DFT results

SnPb5O8 in P-1, triclinic
functional: rVV10
unit cell volume (Z = 1): 257.2 Å³
volume per atom: 18.37 Å³

L12 Ni3Ge in Pm-3m
functional: GGA-PBEsol
unit cell volume: 43.92 Å³
number of atoms in the cell: 4

ZnAlON in Pca21
functional: r²SCAN
unit cell volume (16 atoms): 176.2 Å³

Ca3Bi2 in P-3m1, trigonal
functional: HSE
remark: doubtful: it relaxed to a cell whose proportions differ from the given one's by over 8%
unit cell volume: 179.2 Å³
number of atoms in the cell: 5

SbPO4 in Cmcm, orthorhombic
functional: MACE-MPA-0 (machine-learned potential)
unit cell volume (Z = 4): 360.3 Å³

Ag2AuSn in Fm-3m, cubic
functional: MACE-MPA-0 (machine-learned potential)
unit cell volume (Z = 4): 313.0 Å³

YAl2N3 in P-3m1, trigonal
functional: r²SCAN
unit cell volume: 62.01 Å³
number of atoms in the cell: 6
volume per atom: 10.34 Å³

V2CrFe in C2, monoclinic
functional: r²SCAN
unit cell volume (8 atoms): 94.47 Å³